[DFT-r2SCAN] tetragonal SmRu2Si2 [#139]: cell volume (Z = 2) = 169.5 Å³, volume per atom = 16.95 Å³
[PET-OMat-S (machine-learned potential)] monoclinic Fe2Co3Ge [#12]: cell volume = 139.0 Å³, number of atoms in the cell = 12
[SOGGA] rhombohedral BaLaTe2 [#166]: cell volume (hexagonal axes, Z = 3) = 431.1 Å³
[vdW-DF3-opt2] calcite-type VBO3 [#167]: cell volume (hexagonal axes) = 266.7 Å³, number of formula units Z = 6